Computed values

At the r²SCAN level, La2AlSn (P21/m) shows an energy above the convex hull of 36 meV per atom, a cohesive energy (E_coh) of 4.40 eV/atom, an electronic DOS g(E_F) of 0.44 per eV per atom, a bare electronic specific heat coefficient γ of 4.16 mJ/(mol K²), a calculated density of 5.65 g/cc and a formation energy E_f calculated with spin–orbit coupling (SOC) of -0.723 eV/atom.

According to r²SCAN, Mo4Mn2Zn3C3 (#15) has an energy above the convex hull of 98 meV per atom, a cohesive energy (E_coh) of 4.72 eV/atom, an electronic DOS g(E_F) of 0.50 per eV per atom, a bare electronic specific heat coefficient γ of 14.0 mJ/(mol K²) and a calculated density of 7.91 g/cc.

According to r²SCAN, Mg2IrAu (I4/mmm) has an energy above the convex hull of 36 meV per atom, a cohesive energy (E_coh) of 3.96 eV/atom, an electronic DOS g(E_F) of 0.24 per eV per atom, a bare electronic specific heat coefficient γ of 2.24 mJ/(mol K²), a calculated density of 11.49 g/cc and a formation energy E_f calculated with spin–orbit coupling (SOC) of -0.468 eV/atom.

According to r²SCAN, La3Ag2Sn (#65) has an energy above the convex hull of 72 meV per atom, a cohesive energy (E_coh) of 3.93 eV/atom, an electronic DOS g(E_F) of 0.82 per eV per atom, a bare electronic specific heat coefficient γ of 11.64 mJ/(mol K²), a calculated density of 7.18 g/cc and a formation energy E_f calculated with spin–orbit coupling (SOC) of -0.462 eV/atom.

At the r²SCAN level, ZrV3S6 (#182) shows an energy above the convex hull of 166 meV per atom, a cohesive energy (E_coh) of 5.03 eV/atom, an electronic DOS g(E_F) of 0.39 per eV per atom, a bare electronic specific heat coefficient γ of 9.2 mJ/(mol K²) and a calculated density of 4.00 g/cc.

At the r²SCAN level, Co4Ni15Zn (#123) shows an energy above the convex hull of 19 meV per atom, a cohesive energy (E_coh) of 4.53 eV/atom, an electronic DOS g(E_F) of 0.91 per eV per atom, a bare electronic specific heat coefficient γ of 42.8 mJ/(mol K²) and a calculated density of 9.17 g/cc.

At the r²SCAN level, Sr3Ni4Si4 (Immm) shows an energy above the convex hull of 94 meV per atom, a cohesive energy (E_coh) of 4.35 eV/atom, an electronic DOS g(E_F) of 0.54 per eV per atom, a bare electronic specific heat coefficient γ of 14.0 mJ/(mol K²) and a calculated density of 4.89 g/cc.

According to r²SCAN+rVV10, Rb2Sc2Sb2S (I4/mmm) has an energy above the convex hull of 0.0 meV per atom, a cohesive energy (E_coh) of 3.92 eV/atom, an electronic DOS g(E_F) of 0.20 per eV per atom, a bare electronic specific heat coefficient γ of 3.29 mJ/(mol K²), a calculated density of 4.03 g/cc and a formation energy E_f calculated with spin–orbit coupling (SOC) of -1.239 eV/atom.

According to r²SCAN, Ba2Pd4PtSb3 (#115) has an energy above the convex hull of 69 meV per atom, a cohesive energy (E_coh) of 4.14 eV/atom, an electronic DOS g(E_F) of 0.57 per eV per atom, a bare electronic specific heat coefficient γ of 13.4 mJ/(mol K²), a calculated density of 8.89 g/cc and a formation energy E_f calculated with spin–orbit coupling (SOC) of -0.744 eV/atom.

At the r²SCAN level, Ti10NiSnSb4 (#97) shows an energy above the convex hull of 7 meV per atom, a cohesive energy (E_coh) of 4.59 eV/atom, an electronic DOS g(E_F) of 0.72 per eV per atom, a bare electronic specific heat coefficient γ of 27.2 mJ/(mol K²), a calculated density of 6.66 g/cc and a formation energy E_f calculated with spin–orbit coupling (SOC) of -0.529 eV/atom.

At the r²SCAN level, CaAu4Zn2Ga (#166) shows an energy above the convex hull of 101 meV per atom, a cohesive energy (E_coh) of 3.06 eV/atom, an electronic DOS g(E_F) of 0.34 per eV per atom, a bare electronic specific heat coefficient γ of 6.32 mJ/(mol K²), a calculated density of 11.43 g/cc and a formation energy E_f calculated with spin–orbit coupling (SOC) of -0.369 eV/atom.

According to r²SCAN, Ir4Al8B (I41/acd) has an energy above the convex hull of 0.0 meV per atom, a cohesive energy (E_coh) of 5.71 eV/atom, an electronic DOS g(E_F) of 0.32 per eV per atom, a bare electronic specific heat coefficient γ of 9.8 mJ/(mol K²), a calculated density of 8.68 g/cc and a formation energy E_f calculated with spin–orbit coupling (SOC) of -0.819 eV/atom.

At the r²SCAN level, CaAg4P2 (#166) shows an energy above the convex hull of 98 meV per atom, a cohesive energy (E_coh) of 3.22 eV/atom, an electronic DOS g(E_F) of 0.07 per eV per atom, a bare electronic specific heat coefficient γ of 1.26 mJ/(mol K²) and a calculated density of 6.73 g/cc.

At the r²SCAN level, Sc3CoAl5 (#38) shows an energy above the convex hull of 51 meV per atom, a cohesive energy (E_coh) of 4.35 eV/atom, an electronic DOS g(E_F) of 0.46 per eV per atom, a bare electronic specific heat coefficient γ of 9.72 mJ/(mol K²) and a calculated density of 3.45 g/cc.

According to r²SCAN, Sr2Pd2Zn (#71) has an energy above the convex hull of 0.0 meV per atom, a cohesive energy (E_coh) of 3.26 eV/atom, an electronic DOS g(E_F) of 0.46 per eV per atom, a bare electronic specific heat coefficient γ of 5.45 mJ/(mol K²) and a calculated density of 6.27 g/cc.

At the r²SCAN level, Ba2In4Ga3Bi (P-4m2) shows an energy above the convex hull of 80 meV per atom, a cohesive energy (E_coh) of 2.89 eV/atom, an electronic DOS g(E_F) of 0.32 per eV per atom, a bare electronic specific heat coefficient γ of 7.5 mJ/(mol K²), a calculated density of 6.70 g/cc and a formation energy E_f calculated with spin–orbit coupling (SOC) of -0.437 eV/atom.

According to r²SCAN, Ta7Cu10Ga34 (#65) has an energy above the convex hull of 0.0 meV per atom, a cohesive energy (E_coh) of 3.92 eV/atom, an electronic DOS g(E_F) of 0.22 per eV per atom, a bare electronic specific heat coefficient γ of 27.0 mJ/(mol K²), a calculated density of 8.72 g/cc and a formation energy E_f calculated with spin–orbit coupling (SOC) of -0.171 eV/atom.

At the r²SCAN level, Pd6AuAl (#123) shows an energy above the convex hull of 28 meV per atom, a cohesive energy (E_coh) of 4.30 eV/atom, an electronic DOS g(E_F) of 0.88 per eV per atom, a bare electronic specific heat coefficient γ of 16.64 mJ/(mol K²), a calculated density of 11.92 g/cc and a formation energy E_f calculated with spin–orbit coupling (SOC) of -0.349 eV/atom.

According to r²SCAN, Sc2Ni2Ge3 (#63) has an energy above the convex hull of 16 meV per atom, a cohesive energy (E_coh) of 4.86 eV/atom, an electronic DOS g(E_F) of 0.45 per eV per atom, a bare electronic specific heat coefficient γ of 7.35 mJ/(mol K²) and a calculated density of 6.42 g/cc.

According to r²SCAN, CaAu3Zn2 (#63) has an energy above the convex hull of 33 meV per atom, a cohesive energy (E_coh) of 3.05 eV/atom, an electronic DOS g(E_F) of 0.31 per eV per atom, a bare electronic specific heat coefficient γ of 4.38 mJ/(mol K²), a calculated density of 10.51 g/cc and a formation energy E_f calculated with spin–orbit coupling (SOC) of -0.506 eV/atom.

According to r²SCAN, Fe2CoAl2B2 (#65) has an energy above the convex hull of 6 meV per atom, a cohesive energy (E_coh) of 5.18 eV/atom, an electronic DOS g(E_F) of 0.27 per eV per atom, a bare electronic specific heat coefficient γ of 4.48 mJ/(mol K²) and a calculated density of 5.94 g/cc.

According to r²SCAN, Sc3CrAl3Ge2 (#189) has an energy above the convex hull of 20 meV per atom, a cohesive energy (E_coh) of 4.41 eV/atom, an electronic DOS g(E_F) of 0.28 per eV per atom, a bare electronic specific heat coefficient γ of 5.85 mJ/(mol K²) and a calculated density of 4.32 g/cc.

According to r²SCAN, Zr6CN3 (#146) has an energy above the convex hull of 86 meV per atom, a cohesive energy (E_coh) of 6.97 eV/atom, an electronic DOS g(E_F) of 0.61 per eV per atom, a bare electronic specific heat coefficient γ of 14.5 mJ/(mol K²) and a calculated density of 6.79 g/cc.

At the r²SCAN level, Ta7Fe3B8 (#191) shows an energy above the convex hull of 0.0 meV per atom, a cohesive energy (E_coh) of 7.36 eV/atom, an electronic DOS g(E_F) of 0.23 per eV per atom, a bare electronic specific heat coefficient γ of 9.7 mJ/(mol K²), a calculated density of 12.9 g/cc and a formation energy E_f calculated with spin–orbit coupling (SOC) of -0.739 eV/atom.